DFT results

compound; symmetry; functional; remark; result
tetragonal U3Si; -; r2SCAN; -; unit cell volume (16 atoms) 305.0 Å³
TaWN; P31m, trigonal; PBEsol; -; "unit cell volume 113.5 Å³; number of atoms in the cell 9"
CaCu4P2; P4_2/mnm, tetragonal; r2SCAN; -; "cell volume (14 atoms) 198.4 Å³; volume per atom 14.17 Å³"
Ho2Pd2Pb; Cmmm, orthorhombic; r2SCAN; -; unit-cell volume (10 atoms) 224.0 Å³
SrCa7; P-6m2, hexagonal; PET-OMAD-S (machine-learned potential); -; "unit cell volume 335.1 Å³; number of atoms in the cell 8"
BaSrPdAg3Ga4; I212121; r2SCAN; -; "unit cell volume (Z = 4) 887.7 Å³; volume per atom 22.19 Å³"
BaCuHfO4; I4mm, tetragonal; PET-OMat-S (machine-learned potential); -; "volume of the unit cell (14 atoms) 191.3 Å³; volume per atom 13.66 Å³"
Ga3AsTe3; R3m, rhombohedral; r2SCAN; doubtful: it relaxed to a cell whose proportions differ from the given one's by over 8%; volume of the conventional unit cell (hexagonal axes, 21 atoms) 666.7 Å³
Cu3AsTe4; I-42m, tetragonal; PET-MAD-S 1.6 (machine-learned potential); -; "cell volume V (16 atoms) 426.3 Å³; volume per atom 26.64 Å³"
KNaTl2Cl8; I-4, tetragonal; TM; -; "unit cell volume 659.2 Å³; number of formula units Z 2"
CrRh2Te4; C2/m, monoclinic; PBEsol; -; "unit cell volume 303.6 Å³; number of formula units Z 2"
C16H4F6P2Se2; P-1, triclinic; rVV10; doubtful: the cell isn't fully relaxed; "conventional cell volume 380.3 Å³; number of formula units Z 1"